DFT results

r2SCAN meta-GGA run on praseodymium cobalt oxide (PrCoO3) [No. 167] finished: volume of the unit cell (hexagonal axes) = 324.9 Å³, number of formula units Z = 6, volume per atom = 10.83 Å³
PET-OMAD-S (machine-learned potential) run on Pd3Cd [Pmm2] finished: volume of the unit cell = 61.96 Å³, number of formula units Z = 1